With DFT (r2SCAN), we obtain for TiTa8 (I4/mmm) a unit cell volume of 322.6 Å³ and a number of atoms in the cell of 18.
With DFT (r2SCAN), we obtain for CrTiHfN3 (Imm2) a unit cell volume (12 atoms) of 122.1 Å³.
With DFT (r2SCAN), we obtain for YHfO2N (Cm, no. 8) a cell volume of 386.4 Å³ and a number of atoms in the cell of 30.
With PET-OMat-S (machine-learned potential), we obtain for MgReS4 (P2/m) a cell volume of 107.6 Å³, a number of formula units Z of 1 and a volume per atom of 17.93 Å³.
With DFT (r2SCAN), we obtain for MnPt9Ge2 (P4/mmm, no. 123) a cell volume V (12 atoms) of 181.6 Å³.
Calculations on Ti2Pt3 (Cmcm, no. 63) with hybrid DFT (HSE06) yield a volume of the unit cell of 309.4 Å³ and a number of formula units Z of 4.
Calculations on Ta2Nb2Se3S3 (Pm, no. 6) with PET-OMat-S (machine-learned potential) yield a unit-cell volume (10 atoms) of 195.8 Å³.
With r²SCAN+D4, we obtain for beta-mercuric iodide a unit cell volume (12 atoms) of 491.8 Å³.
Calculations on Cd2AsBr (P3m1) with MACE-MPA-0 (machine-learned potential) yield a cell volume of 132.9 Å³ and a number of atoms in the cell of 4.
With EAM (force field), we obtain for Co2Fe7 (P-31m, no. 162) a volume of the unit cell of 104.3 Å³ and a number of atoms in the cell of 9.
Calculations on NaP3 (I4/mcm, no. 140) with DFT-PBEsol yield a volume of the conventional unit cell of 373.2 Å³ and a number of formula units Z of 4.
Calculations on B3AlSb3As (Pmm2, no. 25) with DFT (r2SCAN) yield a unit cell volume of 155.8 Å³ and a number of formula units Z of 1.
With MACE-MPA-0 (machine-learned potential), we obtain for orthorhombic platinum monogermanide a unit cell volume (Z = 4) of 134.2 Å³.
Calculations on PbThV2O8 (I-4, no. 82) with DFT (r2SCAN) yield a unit cell volume (24 atoms) of 320.4 Å³.
Calculations on KInCl2 (Fm-3m, no. 225) with r²SCAN+rVV10 yield a unit cell volume (16 atoms) of 426.9 Å³.
Calculations on Sc2RhZn (Fm-3m, no. 225) with PET-OMAD-S (machine-learned potential) yield a cell volume (16 atoms) of 270.8 Å³ and a volume per atom of 16.92 Å³.
Calculations on La3Cu3Sb4 (I-43d, no. 220) with DFT (r2SCAN) yield a cell volume (40 atoms) of 966.8 Å³ and a volume per atom of 24.17 Å³.
With DFT (r2SCAN), we obtain for Ti3Pd4Zn2 (C2/m, no. 12) a volume of the unit cell (Z = 2) of 271.6 Å³.
Calculations on In3BP4 (R3m, no. 160) with PET-OMAD-S (machine-learned potential) yield a unit cell volume (hexagonal axes, Z = 3) of 524.2 Å³.
With PET-MAD-S 1.6+D3(BJ) (machine-learned potential), we obtain for Sb2Te3 (antimony telluride) (R-3m, no. 166) a unit cell volume (hexagonal axes, Z = 3) of 493.2 Å³ and a volume per atom of 32.88 Å³.
With DFT-PBEsol, we obtain for RuIr3Pt2Ni2Si8 (Cm) a volume of the conventional unit cell (Z = 2) of 418.3 Å³.
With DFT (r2SCAN), we obtain for TiCrGe (I4/mmm, no. 139) a volume of the unit cell of 182.8 Å³ and a number of atoms in the cell of 12.
Calculations on RhPt3 (Pm-3m, no. 221) with vdW-DF-cx yield a unit-cell volume (Z = 1) of 59.05 Å³.
With DFT-PBEsol, we obtain for BeTe (beryllium telluride) (F-43m, no. 216) a conventional cell volume of 176.1 Å³ and a number of atoms in the cell of 8.